Simulation summary

Within PBEsol, rhombohedral Cs4ZnP2 [R-3m] is found to have a lowest zone-center optical phonon frequency (negative if imaginary) of 32.74 cm-1.